Calculations on TiV2Al4 (I4/mmm) with DFT (r2SCAN) yield a computed energy band gap of 0.00 eV.
Calculations on rhombohedral Zr3S2Se4 (R3) ([0001] axis strained uniaxially by +1%) with vdW-DF-C09 yield a computed energy band gap of 0.53 eV.
Calculations on CaAl3 (R-3m) with DFT (r2SCAN) yield a computed energy band gap of 0.00 eV.
With hybrid DFT (HSE06), we obtain for tetragonal lithium calcium tin nitride LiCaSnN (I4mm) a computed energy band gap of 0.00 eV.
With HISS, we obtain for TiV3C2 (P3m1) a computed energy band gap of 0.00 eV.
With RPBE, we obtain for CdO (Fm-3m) a computed energy band gap of 0.00 eV. As measured, CdO (Fm-3m) has an optical gap of 2.29 eV (polycrystal, direct, Burstein-shifted, electron concentration 0.9 to 1.6e20 cm-3, photocurrent quantum yield spectra).
With HISS, we obtain for orthorhombic TaVNi4 intermetallic (Pmmn) a computed energy band gap of 0.00 eV.
Calculations on hexagonal potassium barium silver telluride KBa6Ag3Te14 (P6_3/mcm) with hybrid DFT (HSE06) yield a computed energy band gap of 1.47 eV.
With hybrid DFT (HSE06), we obtain for rhombohedral cesium potassium manganese chloride Cs2KMn3Cl9 (R3m) a computed energy band gap of 5.30 eV.
Calculations on triclinic Ni3RuPt intermetallic (P-1) with hybrid DFT (HSE06) yield a computed energy band gap of 0.00 eV.
Calculations on rhombohedral silver tin telluride Ag4Sn2Te5 (R-3m) with hybrid DFT (HSE06) yield a computed energy band gap of 0.00 eV.
Calculations on rhombohedral tin sulfide SnS (R3m) with r2SCAN+rVV10 yield a computed energy band gap of 0.23 eV. In the lab, SnS (herzenbergite, Pnma) shows a band gap of 1.1 eV (indirect).
With hybrid DFT (HSE06), we obtain for half-Heusler HfRhSb a computed energy band gap of 1.47 eV.
Calculations on trigonal calcium manganese antimonide CaMn2Sb2 (P-3m1) (at the lattice parameters of CaMn2Bi2) with DFT (r2SCAN) yield a computed energy band gap of 0.00 eV.
With N12-SX, we obtain for tetragonal TiTa3 intermetallic (P4/mmm) a computed energy band gap of 0.00 eV.
With DFT (r2SCAN), we obtain for monoclinic Ta3NbPt intermetallic (P2_1/m) a computed energy band gap of 0.00 eV.
Calculations on trigonal Ba2SrZn2 intermetallic (P-3m1) with DFT (PBEsol) yield a computed energy band gap of 0.00 eV.
Calculations on triclinic CsCo(SeO4)2 (P-1) with hybrid DFT (HSE06) yield a computed energy band gap of 2.82 eV.
With hybrid DFT (HSE06), we obtain for LiNbCoAl (F-43m) a computed energy band gap of 0.99 eV.
With hybrid DFT (HSE06), we obtain for CoPt3Al4 (R3) (at 6 GPa) a computed energy band gap of 0.00 eV.
Calculations on double perovskite Ba2CdWO6 (Fm-3m) with hybrid DFT (HSE06) yield a computed energy band gap of 4.57 eV.
Calculations on Fe7Sn7F34 (C2/m) (on the lattice of Fe7Pb7F34) with hybrid DFT (HSE06) yield a computed energy band gap of 1.51 eV.
Calculations on HfZr2CN2 (Imm2) with DFT (r2SCAN) yield a computed energy band gap of 0.00 eV.
With DFT (r2SCAN), we obtain for trigonal RhNiCuAl2 intermetallic (P3m1) (pressurized to 3 GPa) a computed energy band gap of 0.00 eV.
Calculations on monoclinic tin phosphide SnP (C2/m) with hybrid DFT (HSE06) yield a computed energy band gap of 0.78 eV.
Calculations on monoclinic ordered YLiSe0.75S0.25Te (Pm) with hybrid DFT (HSE06) yield a computed energy band gap of 2.56 eV.
Calculations on rhombohedral Ca2Pd3Au intermetallic (R-3m) with hybrid DFT (HSE06) yield a computed energy band gap of 0.00 eV.
With hybrid DFT (HSE06), we obtain for triclinic MnPS4 (P-1) a computed energy band gap of 1.12 eV.
With hybrid DFT (HSE06), we obtain for rhombohedral Li2MnGeCl6 (R3) a computed energy band gap of 4.43 eV.
Calculations on a (001) slab of orthorhombic VMo11 intermetallic (Immm) (t_film = 6.6 Å) with hybrid DFT (HSE06) yield a computed energy band gap of 0.00 eV.
Calculations on rhombohedral ordered AlP0.4As0.2Sb0.4 (R3m) with GW (G0W0 from HSE06) yield a computed energy band gap of 1.09 eV.
With vdW-DF3-opt1, we obtain for tetragonal ordered W0.5Mo0.5Ge0.75Si1.25 (P4mm) a computed energy band gap of 0.00 eV.